First-principles data

Crystal & Symmetry & Theory & Remark & Result \\
\hline
Sr2CdI6 & P-31m & r²SCAN+rVV10 & - & magnetic moment 0.00 μB/formula unit \\
Eu3PBi & P-6m2 & DFT (r2SCAN) & another spin order may be lower & net moment per formula unit 20.99 μB \\
Na-jarosite (NaFe3S2O14H6) & - & DFT (r2SCAN) & the magnetic order is undecided & magnetic moment per formula unit 5.00 μB \\
AlGd2Ge2 & C2/c & DFT (r2SCAN) & - & net magnetic moment 14.88 μB per formula unit \\
PdFr3F5 & P4/mbm & DFT (r2SCAN) & - & total magnetic moment 0.00 μB per formula unit \\
elpasolite YLiCs2Br6 & - & r²SCAN+rVV10 & - & net magnetic moment per f.u. 0.00 μ_B \\
MnCdO3 & R-3c & r²SCAN+U & - & total spin moment 0.00 μB/formula unit \\
GaEuO3 & C2/m & DFT-PBEsol & another spin order may be lower & total magnetic moment 6.0 μB/formula unit \\
SrGePN3 & Cmc21 & r²SCAN+rVV10 & - & net magnetic moment 0.00 μB per formula unit \\
UGe2 & Cmmm & WC & other calculations of this phase find no net moment & total magnetic moment 1.60 μB/formula unit \\
CsErCdSe3 & Cmcm & DFT-PBEsol & another spin order may be lower & magnetic moment per formula unit 2.95 μB \\
Ti2EuNaO6 & Pmn21 & DFT (r2SCAN) & - & net moment per formula unit 6.0 μB \\
WBaON2 & Amm2 & DFT (r2SCAN) & - & net magnetic moment per f.u. 0.00 μ_B \\
ZnTi2Te4 & C2/m & DFT (r2SCAN) & - & net moment per formula unit 2.00 μB \\
Ir3Ce & Pm-3m & DFT-PBE & - & net magnetic moment 0.00 μB per formula unit \\
AlLiRb2H6 & P-3m1 & DFT (r2SCAN) & - & net magnetic moment 0.00 μB per formula unit \\